{"formula": "Ca₄S₃", "sg": "Pm3̄m", "xc": "rev-vdW-DF2", "volumetric mass density [g/cm^3]": 2.37, "energy relative to competing phases [meV per atom]": 70, "Fermi-level density of states [per eV per atom]": 0.08}
{"formula": "L12 MnNi₃", "case": "-2% uniaxial strain along [110]", "xc": "HSE06", "calculated VBM–CBM gap [eV]": 0.0, "measured": "unstrained MnNi3 (ordered fcc, Pm-3m): band gap = 0 eV (metallic, no gap)"}
{"formula": "MgZn₂S₃", "sg": "Cmc2₁", "xc": "r2SCAN", "one-dimensional rms displacement of Mg atoms at 0 K [Å]": 0.059, "one-dimensional rms displacement of Zn atoms at 0 K [Å]": 0.048, "one-dimensional rms displacement of S atoms at 0 K [Å]": 0.051}
{"formula": "Y₃CuGeSe₇", "sg": "P6₃", "xc": "r2SCAN", "bulk modulus [GPa]": 55}
{"formula": "CsAg₃Se₂", "sg": "C2/m", "xc": "r²SCAN+rVV10 and r²SCAN", "ν of the strongest IR band [cm^-1]": 96, "band strength A of the most intense IR absorption [km/mol]": 185, "total infrared absorption intensity [km/mol]": 550, "maximum polar-mode LO frequency ωLO [cm^-1]": 178}
{"formula": "full-Heusler Mn₂TiSi", "case": "u: 9.2, double counting: fixed, bands: r2scan, kelvin: 600", "xc": "r²SCAN+DMFT at 600 K with U = 9.2 eV and a fixed double counting, paramagnetic", "paramagnetic DMFT band gap [eV]": 0.0, "max. long-lived local moment mz (DMFT, PM phase) [μB]": 0.80, "largest equal-time local moment ⟨m_z²⟩^(1/2) from dynamical mean-field theory (DMFT) [μB]": 2.03}
{"formula": "Cr₂Mn", "sg": "I4/mmm", "xc": "r2SCAN", "normalized volume derivative of the magnetic moment, (V/M)(dM/dV)": 1.00, "K [GPa]": 90.4}
{"formula": "Ho₆CoBi₂", "sg": "P6̄2m", "xc": "r²SCAN+rVV10", "cobalt electric field gradient (Vzz) [×10²¹ V/m²]": 3.48, "quadrupole asymmetry parameter for cobalt": 0.00, "magnitude of e²qQ/h at the Co site [MHz]": 35.3, "Co NQR frequency ν_NQR (highest line) [MHz]": 7.57, "bismuth electric field gradient (Vzz) [×10²¹ V/m²]": -5.47, "quadrupole asymmetry parameter for bismuth": 0.00}